{"compound": "K2AgCuO4", "space_group": "Cmmm", "method": "r2SCAN+rVV10", "elastic shear modulus [GPa]": 29, "elastic modulus (E) [GPa]": 76}
{"compound": "WB", "space_group": "P-6m2", "method": "DFT (PBE)", "elastic shear modulus [GPa]": 91, "elastic modulus (E) [GPa]": 246, "experiment": "WB (β, orthorhombic Bf CrB-type, Cmcm): Young's modulus 608 GPa"}
{"compound": "HfBeB", "space_group": "P63/mmc", "method": "DFT (r2SCAN)", "elastic shear modulus [GPa]": 172, "elastic modulus (E) [GPa]": 395}
{"compound": "NdTaO4", "space_group": "C2/c", "method": "DFT (r2SCAN)", "elastic shear modulus [GPa]": 68, "elastic modulus (E) [GPa]": 177}
{"compound": "EuAuSi", "space_group": "Imm2", "method": "DFT (r2SCAN)", "elastic shear modulus [GPa]": 44, "elastic modulus (E) [GPa]": 112}
{"compound": "Ni2Ge", "space_group": "P-62m", "method": "DFT (r2SCAN)", "elastic shear modulus [GPa]": 59, "elastic modulus (E) [GPa]": 159}
{"compound": "EuPdPt2", "space_group": "R-3m", "method": "DFT (r2SCAN)", "elastic shear modulus [GPa]": 57, "elastic modulus (E) [GPa]": 153}
{"compound": "Pd3HgSn8", "space_group": "Pm-3m", "method": "DFT (r2SCAN)", "elastic shear modulus [GPa]": 11, "elastic modulus (E) [GPa]": 31.5}
{"compound": "Ta2W2Re3Ni2", "space_group": "I4/mmm", "method": "DFT (r2SCAN)", "elastic shear modulus [GPa]": 138, "elastic modulus (E) [GPa]": 360}
{"compound": "ScCuZnP2", "space_group": "P3m1", "method": "DFT (r2SCAN)", "elastic shear modulus [GPa]": 61, "elastic modulus (E) [GPa]": 152}
{"compound": "TiAl2Si", "space_group": "I-4m2", "method": "DFT (r2SCAN)", "elastic shear modulus [GPa]": 103, "elastic modulus (E) [GPa]": 244}
{"compound": "EuPdAl2", "space_group": "Cmcm", "method": "DFT (r2SCAN)", "elastic shear modulus [GPa]": 35, "elastic modulus (E) [GPa]": 89}
{"compound": "La2Hg3Cd", "space_group": "P6/mmm", "method": "DFT (r2SCAN)", "elastic shear modulus [GPa]": 24, "elastic modulus (E) [GPa]": 63}